## ThK5F9 in Cmc2_1
r2SCAN results
formation energy relative to the convex hull: 3 meV/atom
cohesive energy of the solid: 4.71 eV atom⁻¹
ρ: 3.76 g/cm³
SOC-corrected formation energy: -3.505 eV atom⁻¹
experimental value: density 3.66 g/cm³ (single crystal, calculated from X-ray cell, X-ray diffraction)

## CuGdEuO4 in I4mm
r2SCAN results
formation energy relative to the convex hull: 1 meV/atom
cohesive energy of the solid: 5.74 eV atom⁻¹
ρ: 8.08 g/cm³

## HfSc2S5 in Cmcm
r2SCAN results
formation energy relative to the convex hull: 76 meV/atom
cohesive energy of the solid: 5.62 eV atom⁻¹
ρ: 3.76 g/cm³
SOC-corrected formation energy: -1.972 eV atom⁻¹

## HfAgF5 in Immm
r2SCAN results
formation energy relative to the convex hull: 86 meV/atom
cohesive energy of the solid: 5.13 eV atom⁻¹
ρ: 5.11 g/cm³
SOC-corrected formation energy: -3.181 eV atom⁻¹

## C12H6N4 in P-1
r2SCAN+rVV10 results
formation energy relative to the convex hull: 293 meV/atom
cohesive energy of the solid: 5.57 eV atom⁻¹
ρ: 1.51 g/cm³

## Ni-lizardite (1:1 nickel phyllosilicate)
r2SCAN+U+rVV10 results
formation energy relative to the convex hull: 0.0 meV/atom
ρ: 3.63 g/cm³

## VLiO2F2 in P2_1/m
r2SCAN results
formation energy relative to the convex hull: 21 meV/atom
cohesive energy of the solid: 5.11 eV atom⁻¹
ρ: 3.24 g/cm³

## C11H10O2 in P-1
r2SCAN+rVV10 results
formation energy relative to the convex hull: 161 meV/atom
cohesive energy of the solid: 5.15 eV atom⁻¹
ρ: 1.43 g/cm³

## Pu2PaO8 in P1
r2SCAN results
formation energy relative to the convex hull: 110 meV/atom
cohesive energy of the solid: 6.31 eV atom⁻¹
ρ: 7.94 g/cm³
SOC-corrected formation energy: -3.138 eV atom⁻¹

## MgCrTi(PO4)3 in R3c
r2SCAN+U results
formation energy relative to the convex hull: 4 meV/atom
ρ: 3.17 g/cm³

## FrBS2 in R-3c
r2SCAN+rVV10 results
formation energy relative to the convex hull: 0.0 meV/atom
ρ: 3.97 g/cm³
SOC-corrected formation energy: -0.999 eV atom⁻¹

## LaCa2GeS4Cl3 in Cmc2_1
r2SCAN results
formation energy relative to the convex hull: 0.0 meV/atom
cohesive energy of the solid: 4.58 eV atom⁻¹
ρ: 3.36 g/cm³
experimental value: LaCa2GeS4Cl3 (hexagonal, P63mc): density 3.363 g/cm³ (calculated from X-ray cell)